First-principles data

According to r²SCAN, LaAu<sub>6</sub>Al<sub>4</sub> (space group P-6m2) has a shear modulus μ of 39.4 GPa, a Young's modulus of 107 GPa, a Poisson's ratio of 0.35, a volumetric mass density of 11.7 g/cm3, a B of 121 GPa and an A^U of 0.08.
According to r²SCAN, BaLaSn2 (space group Cmcm) has a shear modulus μ of 25.8 GPa, a Young's modulus of 63.7 GPa, a Poisson's ratio of 0.23, a volumetric mass density of 5.89 g/cm3, a B of 39.1 GPa and an A^U of 0.30.
At the r²SCAN level, Fe<sub>6</sub>Ni<sub>2</sub>Pt (space group C2/m) shows a shear modulus μ of 54.9 GPa, a Young's modulus of 150 GPa, a Poisson's ratio of 0.37, a volumetric mass density of 9.88 g/cm3, a B of 190 GPa and an A^U of 7.8.
According to r²SCAN, ScZrGa6 (space group P4/mmm) has a shear modulus μ of 36.6 GPa, a Young's modulus of 97.2 GPa, a Poisson's ratio of 0.33, a volumetric mass density of 6.78 g/cm3, a B of 94.2 GPa and an A^U of 0.12.
According to r²SCAN, MgNiAl4 (space group Pmma) has a shear modulus μ of 59.2 GPa, a Young's modulus of 146 GPa, a Poisson's ratio of 0.24, a volumetric mass density of 3.27 g/cm3, a B of 92.8 GPa and an A^U of 0.14.
According to r²SCAN, Sr<sub>4</sub>Ti<sub>3</sub>IrO<sub>12</sub> (space group P4/m) has a shear modulus μ of 96.1 GPa, a Young's modulus of 246 GPa, a Poisson's ratio of 0.28, a volumetric mass density of 6.09 g/cm3, a B of 188 GPa and an A^U of 0.28.
At the r²SCAN level, CoNi<sub>5</sub> (space group Cmmm) shows a shear modulus μ of 103 GPa, a Young's modulus of 267 GPa, a Poisson's ratio of 0.30, a volumetric mass density of 9.24 g/cm3, a B of 218 GPa and an A^U of 1.3.
According to r²SCAN, ScZrTi<sub>6</sub>N<sub>8</sub> (space group Fm-3m) has a shear modulus μ of 186 GPa and a Young's modulus of 455 GPa.
At the r²SCAN level, Hf<sub>4</sub>MnCu (space group P4/mmm) shows a shear modulus μ of 58.1 GPa, a Young's modulus of 148 GPa, a Poisson's ratio of 0.27, a volumetric mass density of 12 g/cm3, a B of 108 GPa and an A^U of 0.51.
According to r²SCAN, Y2B5 (space group P21/c) has a shear modulus μ of 103 GPa, a Young's modulus of 244 GPa, a Poisson's ratio of 0.19, a volumetric mass density of 4.41 g/cm3, a B of 129 GPa and an A^U of 1.1.
At the r²SCAN level, CaYZn<sub>4</sub> (space group Immm) shows a shear modulus μ of 36.5 GPa, a Young's modulus of 91.2 GPa, a Poisson's ratio of 0.25, a volumetric mass density of 5.26 g/cm3, a B of 58.1 GPa and an A^U of 0.40.
At the r²SCAN+rVV10 level, Sr<sub>2</sub>Sn(OH)<sub>8</sub> (space group P2<sub>1</sub>/c) shows a shear modulus μ of 20.3 GPa, a Young's modulus of 54.5 GPa, a Poisson's ratio of 0.34, a volumetric mass density of 3.77 g/cm3, a B of 56.8 GPa and an A^U of 3.0.
At the r²SCAN level, ScCoAl<sub>3</sub> (space group Pnma) shows a shear modulus μ of 57.7 GPa, a Young's modulus of 147 GPa, a Poisson's ratio of 0.27, a volumetric mass density of 3.81 g/cm3, a B of 107 GPa and an A^U of 0.71.
According to r²SCAN, CoRuP<sub>2</sub> (space group P2<sub>1</sub>/m) has a shear modulus μ of 108 GPa, a Young's modulus of 276 GPa, a Poisson's ratio of 0.28, a volumetric mass density of 7.35 g/cm3, a B of 207 GPa and an A^U of 0.27.
At the r²SCAN level, Ti<sub>4</sub>PS<sub>5</sub> (space group C2/m) shows a shear modulus μ of 55.9 GPa, a Young's modulus of 136 GPa, a Poisson's ratio of 0.22, a volumetric mass density of 3.56 g/cm3, a B of 79.1 GPa and an A^U of 0.51.
At the r²SCAN level, Gd<sub>2</sub>Ge<sub>2</sub>O<sub>7</sub> (space group P1) shows a shear modulus μ of 48 GPa and a Young's modulus of 126 GPa.